{"compound": "MgAl2Se2S2", "space_group": "R-3m", "method": "r2SCAN+rVV10", "isochoric heat capacity (50 K) [J/(mol K)]": 33.6, "isochoric heat capacity (100 K) [J/(mol K)]": 83.3, "isochoric heat capacity (200 K) [J/(mol K)]": 134.4, "isochoric heat capacity (298 K) [J/(mol K)]": 153.3, "isochoric heat capacity (600 K) [J/(mol K)]": 168.7, "isochoric heat capacity (1000 K) [J/(mol K)]": 172.2}
{"compound": "double perovskite Sr2AlTaO6", "space_group": "Fm-3m", "method": "r²SCAN", "isochoric heat capacity (50 K) [J/(mol K)]": 32, "isochoric heat capacity (100 K) [J/(mol K)]": 85, "isochoric heat capacity (200 K) [J/(mol K)]": 155, "isochoric heat capacity (298 K) [J/(mol K)]": 192, "isochoric heat capacity (600 K) [J/(mol K)]": 231, "isochoric heat capacity (1000 K) [J/(mol K)]": 242}
{"compound": "LaInS3", "space_group": "Pnma", "method": "r²SCAN", "isochoric heat capacity (50 K) [J/(mol K)]": 35.0, "isochoric heat capacity (100 K) [J/(mol K)]": 75.5, "isochoric heat capacity (200 K) [J/(mol K)]": 107.5, "isochoric heat capacity (298 K) [J/(mol K)]": 116.0, "isochoric heat capacity (600 K) [J/(mol K)]": 122.5, "isochoric heat capacity (1000 K) [J/(mol K)]": 124.0}
{"compound": "CdZnSeS", "space_group": "P3m1", "method": "r²SCAN", "isochoric heat capacity (50 K) [J/(mol K)]": 34.4, "isochoric heat capacity (100 K) [J/(mol K)]": 64.0, "isochoric heat capacity (200 K) [J/(mol K)]": 86.8, "isochoric heat capacity (298 K) [J/(mol K)]": 93.6, "isochoric heat capacity (600 K) [J/(mol K)]": 98.0, "isochoric heat capacity (1000 K) [J/(mol K)]": 99.2}
{"compound": "layered hexagonal MgMoN2", "method": "r²SCAN", "isochoric heat capacity (50 K) [J/(mol K)]": 2.0, "isochoric heat capacity (100 K) [J/(mol K)]": 14.8, "isochoric heat capacity (200 K) [J/(mol K)]": 46.4, "isochoric heat capacity (298 K) [J/(mol K)]": 67.2, "isochoric heat capacity (600 K) [J/(mol K)]": 89.6, "isochoric heat capacity (1000 K) [J/(mol K)]": 96.0}
{"compound": "Sc2Te3", "space_group": "R-3", "method": "r2SCAN+rVV10", "isochoric heat capacity (50 K) [J/(mol K)]": 50.0, "isochoric heat capacity (100 K) [J/(mol K)]": 90.5, "isochoric heat capacity (200 K) [J/(mol K)]": 114.0, "isochoric heat capacity (298 K) [J/(mol K)]": 119.5, "isochoric heat capacity (600 K) [J/(mol K)]": 123.5, "isochoric heat capacity (1000 K) [J/(mol K)]": 124.0}
{"compound": "triclinic SmBO3", "method": "r²SCAN", "isochoric heat capacity (50 K) [J/(mol K)]": 13.5, "isochoric heat capacity (100 K) [J/(mol K)]": 36.5, "isochoric heat capacity (200 K) [J/(mol K)]": 65.0, "isochoric heat capacity (298 K) [J/(mol K)]": 82.0, "isochoric heat capacity (600 K) [J/(mol K)]": 106.5, "isochoric heat capacity (1000 K) [J/(mol K)]": 117.0}
{"compound": "SrCu2Ge2", "space_group": "I4/mmm", "method": "r²SCAN", "isochoric heat capacity (50 K) [J/(mol K)]": 43.5, "isochoric heat capacity (100 K) [J/(mol K)]": 89.0, "isochoric heat capacity (200 K) [J/(mol K)]": 114.0, "isochoric heat capacity (298 K) [J/(mol K)]": 119.5, "isochoric heat capacity (600 K) [J/(mol K)]": 123.5, "isochoric heat capacity (1000 K) [J/(mol K)]": 124.0}
{"compound": "Y3NbO7", "space_group": "C222_1", "method": "r²SCAN", "isochoric heat capacity (50 K) [J/(mol K)]": 32, "isochoric heat capacity (100 K) [J/(mol K)]": 91, "isochoric heat capacity (200 K) [J/(mol K)]": 175, "isochoric heat capacity (298 K) [J/(mol K)]": 217, "isochoric heat capacity (600 K) [J/(mol K)]": 256, "isochoric heat capacity (1000 K) [J/(mol K)]": 267}
{"compound": "Rb3NpO4(OH)2·3H2O", "space_group": "C2/c", "method": "r²SCAN", "isochoric heat capacity (50 K) [J/(mol K)]": 103, "isochoric heat capacity (100 K) [J/(mol K)]": 183, "isochoric heat capacity (200 K) [J/(mol K)]": 267, "isochoric heat capacity (298 K) [J/(mol K)]": 319, "isochoric heat capacity (600 K) [J/(mol K)]": 399, "isochoric heat capacity (1000 K) [J/(mol K)]": 445}
{"compound": "LiCSO3F3", "space_group": "P2_1/c", "method": "r2SCAN+rVV10", "isochoric heat capacity (50 K) [J/(mol K)]": 41.4, "isochoric heat capacity (100 K) [J/(mol K)]": 68.4, "isochoric heat capacity (200 K) [J/(mol K)]": 112.5, "isochoric heat capacity (298 K) [J/(mol K)]": 142.2, "isochoric heat capacity (600 K) [J/(mol K)]": 189.0, "isochoric heat capacity (1000 K) [J/(mol K)]": 208.8}
{"compound": "BaNiSn3", "space_group": "I4mm", "method": "r²SCAN", "isochoric heat capacity (50 K) [J/(mol K)]": 59.5, "isochoric heat capacity (100 K) [J/(mol K)]": 99.0, "isochoric heat capacity (200 K) [J/(mol K)]": 117.5, "isochoric heat capacity (298 K) [J/(mol K)]": 121.5, "isochoric heat capacity (600 K) [J/(mol K)]": 124.0, "isochoric heat capacity (1000 K) [J/(mol K)]": 124.5}
{"compound": "CaBe2P2", "space_group": "P-3m1", "method": "r²SCAN", "isochoric heat capacity (50 K) [J/(mol K)]": 8.5, "isochoric heat capacity (100 K) [J/(mol K)]": 37.0, "isochoric heat capacity (200 K) [J/(mol K)]": 81.0, "isochoric heat capacity (298 K) [J/(mol K)]": 101.0, "isochoric heat capacity (600 K) [J/(mol K)]": 118.0, "isochoric heat capacity (1000 K) [J/(mol K)]": 122.0}
{"compound": "Li2BaSiSe4", "space_group": "I-42m", "method": "r2SCAN+rVV10", "isochoric heat capacity (50 K) [J/(mol K)]": 63.2, "isochoric heat capacity (100 K) [J/(mol K)]": 117.6, "isochoric heat capacity (200 K) [J/(mol K)]": 164.8, "isochoric heat capacity (298 K) [J/(mol K)]": 181.6, "isochoric heat capacity (600 K) [J/(mol K)]": 194.4, "isochoric heat capacity (1000 K) [J/(mol K)]": 197.6}
{"compound": "In4Sb2S9", "space_group": "P-3c1", "method": "r²SCAN", "isochoric heat capacity (50 K) [J/(mol K)]": 118, "isochoric heat capacity (100 K) [J/(mol K)]": 236, "isochoric heat capacity (200 K) [J/(mol K)]": 326, "isochoric heat capacity (298 K) [J/(mol K)]": 351, "isochoric heat capacity (600 K) [J/(mol K)]": 368, "isochoric heat capacity (1000 K) [J/(mol K)]": 372}
{"compound": "BaMnSi2S6", "space_group": "C2/c", "method": "r²SCAN", "isochoric heat capacity (50 K) [J/(mol K)]": 57, "isochoric heat capacity (100 K) [J/(mol K)]": 125, "isochoric heat capacity (200 K) [J/(mol K)]": 191, "isochoric heat capacity (298 K) [J/(mol K)]": 217, "isochoric heat capacity (600 K) [J/(mol K)]": 240, "isochoric heat capacity (1000 K) [J/(mol K)]": 246}
{"compound": "Na2BO2(OH)", "space_group": "Pnma", "method": "r²SCAN", "isochoric heat capacity (50 K) [J/(mol K)]": 18.9, "isochoric heat capacity (100 K) [J/(mol K)]": 54.6, "isochoric heat capacity (200 K) [J/(mol K)]": 90.3, "isochoric heat capacity (298 K) [J/(mol K)]": 108.5, "isochoric heat capacity (600 K) [J/(mol K)]": 140.0, "isochoric heat capacity (1000 K) [J/(mol K)]": 157.5}
{"compound": "YBi2InO6", "space_group": "P2_1/c", "method": "r²SCAN", "isochoric heat capacity (50 K) [J/(mol K)]": 49, "isochoric heat capacity (100 K) [J/(mol K)]": 108, "isochoric heat capacity (200 K) [J/(mol K)]": 180, "isochoric heat capacity (298 K) [J/(mol K)]": 211, "isochoric heat capacity (600 K) [J/(mol K)]": 238, "isochoric heat capacity (1000 K) [J/(mol K)]": 245}
{"compound": "Ba2CuTaO6", "space_group": "Fm-3m", "method": "r²SCAN", "isochoric heat capacity (50 K) [J/(mol K)]": 36, "isochoric heat capacity (100 K) [J/(mol K)]": 96, "isochoric heat capacity (200 K) [J/(mol K)]": 172, "isochoric heat capacity (298 K) [J/(mol K)]": 206, "isochoric heat capacity (600 K) [J/(mol K)]": 237, "isochoric heat capacity (1000 K) [J/(mol K)]": 245}
{"compound": "SrInAs", "space_group": "Pnma", "method": "r2SCAN+rVV10", "isochoric heat capacity (50 K) [J/(mol K)]": 35.7, "isochoric heat capacity (100 K) [J/(mol K)]": 59.1, "isochoric heat capacity (200 K) [J/(mol K)]": 70.2, "isochoric heat capacity (298 K) [J/(mol K)]": 72.6, "isochoric heat capacity (600 K) [J/(mol K)]": 74.4, "isochoric heat capacity (1000 K) [J/(mol K)]": 74.7}
{"compound": "CsCrP2O7", "space_group": "P21/c", "method": "r2SCAN+U", "isochoric heat capacity (50 K) [J/(mol K)]": 35, "isochoric heat capacity (100 K) [J/(mol K)]": 77, "isochoric heat capacity (200 K) [J/(mol K)]": 141, "isochoric heat capacity (298 K) [J/(mol K)]": 180, "isochoric heat capacity (600 K) [J/(mol K)]": 236, "isochoric heat capacity (1000 K) [J/(mol K)]": 258}
{"compound": "pyrite-type MgSe2", "space_group": "Pa-3", "method": "r²SCAN", "isochoric heat capacity (50 K) [J/(mol K)]": 21.9, "isochoric heat capacity (100 K) [J/(mol K)]": 46.5, "isochoric heat capacity (200 K) [J/(mol K)]": 65.1, "isochoric heat capacity (298 K) [J/(mol K)]": 70.2, "isochoric heat capacity (600 K) [J/(mol K)]": 73.5, "isochoric heat capacity (1000 K) [J/(mol K)]": 74.4}
{"compound": "AuGa", "space_group": "Pnma", "method": "r²SCAN", "isochoric heat capacity (50 K) [J/(mol K)]": 25.2, "isochoric heat capacity (100 K) [J/(mol K)]": 39.8, "isochoric heat capacity (200 K) [J/(mol K)]": 46.8, "isochoric heat capacity (298 K) [J/(mol K)]": 48.4, "isochoric heat capacity (600 K) [J/(mol K)]": 49.6, "isochoric heat capacity (1000 K) [J/(mol K)]": 49.8}
{"compound": "Bi2OS2", "space_group": "P4/nmm", "method": "r2SCAN+rVV10", "isochoric heat capacity (50 K) [J/(mol K)]": 43.5, "isochoric heat capacity (100 K) [J/(mol K)]": 77.0, "isochoric heat capacity (200 K) [J/(mol K)]": 105.0, "isochoric heat capacity (298 K) [J/(mol K)]": 114.5, "isochoric heat capacity (600 K) [J/(mol K)]": 122.0, "isochoric heat capacity (1000 K) [J/(mol K)]": 123.5}